Calculated properties

formula; symmetry; functional; band gap increase from HSE06 to G0W0 [eV]
Al5Sb3Te3; Pmm2; derived from G0W0 from HSE06; 0.53